DFT results

## LiCeGe2 (Pnma)
r2SCAN results
nearest neighbours (Ge–Ge): 2.52 Å
nearest neighbours (Li–Ge): 2.58 Å
nearest neighbours (Ce–Ge): 3.11 Å

## C13H15NO2 (P-1)
r²SCAN+rVV10 results
field gradient Vzz (N): -9.96 ×10²¹ V/m²
field gradient's asymmetry (N): 0.86
quadrupole coupling size (N): 4.92 MHz
highest NQR line (N): 4.76 MHz

## ε-Cu15Si4 (110)/α-W (110)
r²SCAN+rVV10 results
work of separation: 4.16 J/m²
shortest distance across: 2.51 Å
contact potential: -0.500 eV

## In3Al2P5 (C2/m), -2.4% biaxial strain in the (001) plane
GAM results
density of states within about 0.2 eV of the Fermi level: 0.384 states/eV per atom

## Mg2NCl (R-3m)
r2SCAN results
mean Bader basin volume (Mg): 5.3 Å³
mean Bader basin volume (N): 20.1 Å³
mean Bader basin volume (Cl): 25.1 Å³

## Fr3RhCl6 (C2/m)
r²SCAN+rVV10 results
electron mass (at 19° from the normal to the ab plane): 1.1 m_e
electron mass (at 19° from a): 1.3 m_e
electron mass (along b): 1.4 m_e

## Ba5P9 (Fdd2), (100) surface, ending in P over P, P and P
r²SCAN+rVV10 results
outer atoms move out from slab middle (P): -0.55 Å

## CuNbO3F (P-1)
r2SCAN results
electron mass (at 20° from the normal to the bc plane): 9.4 m_e
electron mass (at 33° from c): 17 m_e

## Pt2Si3 (P63/mmc)
r2SCAN results
states at the Fermi level per eV per atom of its element (Pt 5d): 0.17
states at the Fermi level per eV per atom of its element (Si 3p): 0.21

## Li2As (P-62c)
r2SCAN results
volume: 15.6 Å³/atom

## FeRu4Ga3 (I4/mmm)
r2SCAN results
log moment slope with log volume: 1.05
hydrostatic bulk modulus: 230 GPa

## Sc3Ni2Zn9 (Immm)
r²SCAN, for the best-conducting or the mean polarisation results
remark: above a zero of ε1 at 2.70 eV that is too damped to count
energy of the lowest plasmon for the best-conducting or the mean polarisation: 13.34 eV

## cuprite Cu2O (111)/cubic ZrO2 (111)
r²SCAN+rVV10 results
work of separation: 1.46 J/m²
shortest distance across: 1.86 Å
interface dipole: 0.04 eV

## C10H8AgCuN5O8 (P-1)
r²SCAN+rVV10 results
electrons per atom (filled shells, O 2p): 4.7
band centre from the valence band top (filled shells, O 2p): -4.05 eV
electrons per atom (filled shells, N 2p): 2.9
band centre from the valence band top (filled shells, N 2p): -5.99 eV
electrons per atom (filled shells, H 1s): 0.6
band centre from the valence band top (filled shells, H 1s): -7.03 eV

## FeNiRhIr (Pmm2)
r2SCAN results
volume: 12.8 Å³/atom

## post-perovskite MgSiO3, In replacing Si (InSi), substitution level 1/12
PBEsol results
substitution energy: 6.54 eV

## GaHf5S8 (C2/m)
r2SCAN results
mean interband ε2 from 800 to 2500 nm: 19

## MnFe3PdNi (Pm)
OFR2 results
net moment: 1.94 μB/atom

## Ruddlesden–Popper Nd2Ti2O5S2
r2SCAN results
remark: 4f levels left out
gap slope with pressure: 4.2 meV/GPa
computed gap slope with log volume: -0.56 eV
computed least direct gap slope with log volume: -0.56 eV
hydrostatic bulk modulus: 133 GPa

## C16H12N2S4 (P-1)
r²SCAN+rVV10 results
electrons per atom (filled shells, C 2p): 2.8
band centre from the valence band top (filled shells, C 2p): -5.46 eV
electrons per atom (filled shells, H 1s): 0.7
band centre from the valence band top (filled shells, H 1s): -6.25 eV
electrons per atom (filled shells, N 2p): 3.4
band centre from the valence band top (filled shells, N 2p): -5.37 eV

## Pm-3m LuPd(100) on F-43m BN(110)
r²SCAN+rVV10 results
shortest distance across: 2.19 Å
interface dipole: -1.10 eV

## BaI2·2H2O (C2/c)
r²SCAN+SOC results
valence spin splitting: 0.00 meV
valence spin splitting coefficient α: 0.00 eV Å
conduction spin splitting: 0.00 meV
conduction spin splitting coefficient α: 0.00 eV Å

## BaSr2O3 (P-3m1)
r2SCAN results
strongest Raman line: 433 cm-1
strongest Raman line percent of area: 52
strongest Raman line efficiency: 17 ×10⁻⁹ per cm per sr
total Raman efficiency: 33 ×10⁻⁹ per cm per sr
mean electronic permittivity: 3.68

## NiPdAg (P4/nmm)
r2SCAN results
bulk modulus: 151 GPa